formula & symmetry & theory & result \\
\hline
Mg4ZnSe5 & #36 & r²SCAN+rVV10 & unit-cell volume 1012 Å³; number of formula units Z 4 \\
MnRhAs & #129 & r2SCAN & unit-cell volume (Z = 2) 92.34 Å³; volume per atom 15.39 Å³ \\
La3Ag4Sn4 & Immm & r2SCAN & unit-cell volume 558.4 Å³; number of atoms in the cell 22 \\
Ag2BC2 & #139 & LDA & unit-cell volume (Z = 2) 117.7 Å³ \\
NaAl(SO4)2 & R-3 & r2SCAN & unit-cell volume (hexagonal axes) 418.0 Å³; number of atoms in the cell 36 \\
magnesium oxide (MgO) & #36 & PET-OMAD-S (machine-learned potential) & unit-cell volume (8 atoms) 95.18 Å³ \\
Ba8Te2SeSI4 & Immm & r2SCAN & unit-cell volume 1292 Å³; number of formula units Z 2; volume per atom 40.38 Å³ \\
CdHgSeTe & #160 & SevenNet-0 (machine-learned potential) & unit-cell volume (hexagonal axes) 401.3 Å³; number of formula units Z 3; volume per atom 33.44 Å³ \\
Zn2TeSe & Pmc21 & PBEsol & unit-cell volume 200.7 Å³; number of atoms in the cell 8 \\
CeZn2Al2 & #139 & r2SCAN & unit-cell volume 192.1 Å³; number of formula units Z 2 \\
sodium niobate (NaNbO3) & #194 & r2SCAN & unit-cell volume (Z = 2) 137.8 Å³ \\
Mg5HgSSe5 & #146 & PBEsol & unit-cell volume (hexagonal axes, Z = 3) 932.7 Å³; volume per atom 25.91 Å³ \\
TiRhCu2 & #139 & MACE-MPA-0 (machine-learned potential) & unit-cell volume 107.3 Å³; number of formula units Z 2 \\
SrCa3Zn & #8 & PBEsol & unit-cell volume 728.8 Å³; number of formula units Z 4; volume per atom 36.44 Å³ \\
GeSnSi2O8 & #143 & rigid-ion Morse (force field) & unit-cell volume 229.7 Å³; number of atoms in the cell 12 \\
HfSi5N8 & #6 & PET-MAD-S 1.6+D3(BJ) (machine-learned potential) & unit-cell volume 158.3 Å³; number of formula units Z 1; volume per atom 11.30 Å³ \\
tetragonal copper cadmium germanium selenide & - & r2SCAN & unit-cell volume 369.4 Å³; number of formula units Z 2 \\
CsAuO & #139 & r2SCAN & unit-cell volume (Z = 8) 648.2 Å³; volume per atom 27.01 Å³ \\
PdPtSi2 & #26 & r²SCAN+rVV10 & unit-cell volume 118.4 Å³; number of formula units Z 2 \\
Ti12Al2SnPb & #156 & PET-OMAD-S (machine-learned potential) & unit-cell volume 270.2 Å³; number of atoms in the cell 16 \\
La3Ni5P & #74 & PBE & unit-cell volume (Z = 4) 651.6 Å³ \\
Pd2CuSn2 & #164 & AM05 & unit-cell volume (5 atoms) 90.37 Å³ \\
Ba4SnP & #123 & PET-MAD-S 1.6 (machine-learned potential) & unit-cell volume 256.7 Å³; number of formula units Z 1; volume per atom 42.78 Å³ \\
Ni2PtSb6 & #162 & r2SCAN & unit-cell volume (Z = 1) 198.5 Å³ \\
La2ZnNiS6 & #2 & r²SCAN+rVV10 & unit-cell volume 818.4 Å³; number of formula units Z 4 \\
In3Al3P2As4 & #156 & r2SCAN & unit-cell volume (12 atoms) 296.5 Å³ \\
LuAsO3 & #160 & PBEsol & unit-cell volume (hexagonal axes, Z = 3) 244.7 Å³ \\
Rb2LiRhF6 & #225 & PET-MAD-S 1.6 (machine-learned potential) & unit-cell volume (40 atoms) 558.0 Å³ \\
silicon carbide (SiC) & #58 & r2SCAN & unit-cell volume 86.62 Å³; number of atoms in the cell 8; volume per atom 10.83 Å³ \\
IrCu5 & R32 & HSE06 & unit-cell volume (hexagonal axes, 18 atoms) 223.5 Å³ \\
WMoAl10 & P312 & PBE & unit-cell volume 185.5 Å³; number of formula units Z 1 \\
Tl2SnF6 & #164 & r²SCAN+rVV10 & unit-cell volume (Z = 1) 146.4 Å³; volume per atom 16.27 Å³ \\